Computed values

According to HSE06 hybrid DFT, Lu2AsO2 [I4/mmm] has a unit cell volume (Z = 2) of 172.9 Å³. According to MS2, CaPtGa [P63/mmc] has a unit cell volume (Z = 2) of 125.7 Å³. At the HSE06 hybrid DFT level, RhNaK₂F₆ [Fm-3m, #225] shows a unit cell volume of 593.6 Å³ and a number of atoms in the cell of 40. At the rVV10 level, α-nitrogen (N) (remark: doubtful: two programs disagree under rVV10) shows a conventional cell volume (8 atoms) of 162.1 Å³. According to r2SCAN meta-GGA, 6H-Ta₂SrBa₃O₉ has a conventional cell volume (30 atoms) of 495.6 Å³. According to r2SCAN meta-GGA, BiInK₂I₆ [R-3, #148] has a unit cell volume (hexagonal axes, 30 atoms) of 1428 Å³. According to r2SCAN+D3(BJ), RuCaBa₂O₆ [Fm-3m, #225] (remark: not the ground state) has a unit cell volume (Z = 4) of 574.9 Å³ and a volume per atom of 14.37 Å³. At the PET-MAD-S 1.6 (machine-learned potential) level, ZnHgCdSe₃ [P3m1, #156] shows a unit cell volume (Z = 1) of 162.1 Å³ and a volume per atom of 27.02 Å³. At the PET-MAD-S 1.6 (machine-learned potential) level, OsHf [Pm-3m, #221] shows a cell volume V (Z = 1) of 34.18 Å³ and a volume per atom of 17.09 Å³. According to r2SCAN meta-GGA, C54 titanium disilicide [Fddd, #70] has a cell volume V (Z = 8) of 335.7 Å³. At the DFT (PBEsol) level, Li2SrPbSb2 [P-3m1] shows a conventional cell volume of 154.7 Å³ and a number of atoms in the cell of 6. At the r2SCAN meta-GGA level, ZnCu₆Au₅ [Immm, #71] shows a volume of the unit cell (Z = 2) of 342.1 Å³. According to SevenNet-0 (machine-learned potential), Ni2RhCo [Fm-3m] has a cell volume V of 189.4 Å³ and a number of atoms in the cell of 16. At the r2SCAN+rVV10 level, C₄H₅CdN₃O₆ [P2₁/c, #14] shows a unit cell volume (76 atoms) of 772.2 Å³. At the r2SCAN meta-GGA level, CrWSi₄C₆ [P3m1, #156] shows a volume of the unit cell of 131.6 Å³ and a number of atoms in the cell of 12. At the SevenNet-l3i5 (machine-learned potential) level, La₂MgSr₈Ba [Imm2, #44] shows a unit cell volume of 1164 Å³ and a number of formula units Z of 2. According to r2SCAN meta-GGA, TaHfCs₂ON₃ [Pbca, #61] has a cell volume V of 1382 Å³, a number of atoms in the cell of 64 and a volume per atom of 21.60 Å³. According to r2SCAN+rVV10, Zr₂RbOTe₂ [P4/mmm, #123] has a unit cell volume of 161.0 Å³ and a number of formula units Z of 1. According to r2SCAN meta-GGA, MgLa₂Ca [P4mm, #99] has a volume of the unit cell of 142.5 Å³ and a number of formula units Z of 1. At the r2SCAN+rVV10 level, ZnGaAlSe4 [I-4] shows a unit cell volume of 332.1 Å³ and a number of formula units Z of 2. At the r2SCAN meta-GGA level, Tl₂CuAgTe₄ [I-4, #82] shows a unit cell volume (Z = 2) of 533.5 Å³ and a volume per atom of 33.34 Å³. At the DFT (PBEsol) level, CuPtCaSr [F-43m, #216] shows a cell volume V of 359.6 Å³, a number of formula units Z of 4 and a volume per atom of 22.47 Å³. At the MACE-MPA-0 (machine-learned potential) level, Ca2IrBiO6 [R-3] shows a unit cell volume (hexagonal axes) of 416.6 Å³ and a number of formula units Z of 3. At the HSE12s+SOC level, TiAg₂Na₂S₄ [C222, #21] shows a cell volume (18 atoms) of 446.6 Å³. According to DFT (PBE), Zr₅Sc₂O₁₃ [P1, #1] has a volume of the conventional unit cell (Z = 1) of 233.4 Å³. According to r2SCAN meta-GGA, Al₄Co₂Mn₂B [P4/mmm, #123] has a unit cell volume (9 atoms) of 109.5 Å³. At the DFT (PBEsol) level, Be₄MgSSe₄ [R3m, #160] shows a volume of the conventional unit cell (hexagonal axes) of 539.0 Å³ and a number of atoms in the cell of 30. At the r2SCAN meta-GGA level, VAu₃Te₄ [P-43m, #215] shows a unit cell volume of 244.4 Å³ and a number of formula units Z of 1. According to HSE06 hybrid DFT, AlFe₂B₂ MAB phase has a volume of the unit cell of 90.62 Å³, a number of atoms in the cell of 10 and a volume per atom of 9.062 Å³. At the DFT (PBEsol) level, Ni₃CoRh₂Ti₂ [Fmmm, #69] shows a unit cell volume of 387.8 Å³, a number of atoms in the cell of 32 and a volume per atom of 12.12 Å³. According to r2SCAN meta-GGA, Zn₅NbHf₄ [P4/mmm, #123] has a cell volume (Z = 1) of 173.2 Å³. At the r2SCAN meta-GGA level, IrFe₂Ti [F-43m, #216] shows a cell volume (Z = 4) of 214.2 Å³.